{"formula": "CuZnF5", "sg": "P21/c", "xc": "DFT (r2SCAN)", "magnitude of the Zn quadrupole coupling constant [MHz]": 17.0, "frequency of the uppermost Zn NQR line [MHz]": 4.87}
{"formula": "FeMgLa2Ca", "sg": "P4/mmm", "xc": "DFT (r2SCAN)", "magnitude of the La quadrupole coupling constant [MHz]": 35.3, "frequency of the uppermost La NQR line [MHz]": 7.15, "principal EFG component V_zz at the Mg site [×10²¹ V/m²]": -2.85, "Mg quadrupolar asymmetry parameter η_Q": 0.00, "magnitude of the Mg quadrupole coupling constant [MHz]": 13.7, "frequency of the uppermost Mg NQR line [MHz]": 4.12}
{"formula": "K2RuBr4Cl2", "sg": "C2/m", "xc": "r²SCAN+rVV10", "magnitude of the Ru quadrupole coupling constant [MHz]": 191, "frequency of the uppermost Ru NQR line [MHz]": 57.2, "principal EFG component V_zz at the Br site [×10²¹ V/m²]": 36.5, "Br quadrupolar asymmetry parameter η_Q": 0.18, "magnitude of the Br quadrupole coupling constant [MHz]": 273, "frequency of the uppermost Br NQR line [MHz]": 137}
{"formula": "TiMnGeO6", "sg": "P42nm", "xc": "r²SCAN+U", "magnitude of the Ti quadrupole coupling constant [MHz]": 14.6, "frequency of the uppermost Ti NQR line [MHz]": 2.97, "principal EFG component V_zz at the Ge site [×10²¹ V/m²]": 3.00, "Ge quadrupolar asymmetry parameter η_Q": 0.97, "magnitude of the Ge quadrupole coupling constant [MHz]": 14.2, "frequency of the uppermost Ge NQR line [MHz]": 2.18}